Simulation summary

[r2SCAN meta-GGA] Mg-In-Sn compound Mg2In3Sn [Fmmm]: mean Bader atomic volume of magnesium = 7.8 Å3, mean Bader atomic volume of indium = 31.4 Å3, mean Bader atomic volume of tin = 36.3 Å3
[r2SCAN+rVV10] Ba4SbP [P4/mmm]: mean Bader atomic volume of barium = 33.9 Å3, mean Bader atomic volume of antimony = 64.5 Å3, mean Bader atomic volume of phosphorus = 44.3 Å3
[r2SCAN meta-GGA] CrCo3P4 (chromium cobalt phosphide) [Pm]: mean Bader atomic volume of chromium = 8.8 Å3, mean Bader atomic volume of cobalt = 9.6 Å3, mean Bader atomic volume of phosphorus = 13.6 Å3
[r2SCAN meta-GGA] W2CoIr5 [Amm2]: mean Bader atomic volume of tungsten = 12.2 Å3, mean Bader atomic volume of cobalt = 10.1 Å3, mean Bader atomic volume of iridium = 15.6 Å3
[r2SCAN meta-GGA] Ca2Pb3As3O12Cl [P63/m]: mean Bader atomic volume of calcium = 12.1 Å3, mean Bader atomic volume of lead = 21.8 Å3, mean Bader atomic volume of arsenic = 7.8 Å3, mean Bader atomic volume of oxygen = 15.2 Å3, mean Bader atomic volume of chlorine = 26.1 Å3
[r2SCAN meta-GGA] Zr5CSb3 [P63/mcm]: mean Bader atomic volume of zirconium = 15.4 Å3, mean Bader atomic volume of carbon = 14.2 Å3, mean Bader atomic volume of antimony = 29.4 Å3
[r2SCAN+U] KMgMoF6 (potassium magnesium molybdenum fluoride) [Imma]: mean Bader atomic volume of potassium = 22.8 Å3, mean Bader atomic volume of magnesium = 4.4 Å3, mean Bader atomic volume of molybdenum = 13.0 Å3, mean Bader atomic volume of fluorine = 15.7 Å3
[r2SCAN meta-GGA] URuH5 (uranium ruthenium hydride) [Immm]: mean Bader atomic volume of uranium = 18.6 Å3, mean Bader atomic volume of ruthenium = 15.9 Å3, mean Bader atomic volume of hydrogen = 5.3 Å3